Computed values

Q: What does r2SCAN+rVV10 give for La2YbSe4 (I-42d)?
A: The calculated band gap is 0.37 eV.